Crystal & Symmetry & Case & Theory & Surface electron affinity (EA) [eV] \\
\hline
NaBC$_{4}$O$_{8}$ & No. 63 & (101) facet, a half-occupied layer of O termination above a half-occupied layer of O, a half-occupied layer of C, a half-occupied layer of NaB, a half-occupied layer of C, a half-occupied layer of O, a half-occupied layer of O and 2 O, from the bulk band edges & r2SCAN meta-GGA & 4.05 \\